Simulation summary

Formula; Space group; Functional; DOS at the Fermi level [per eV per atom]
tetragonal Pd1 Pt2 Y1; P4/mmm; DFT (r2SCAN); 0.61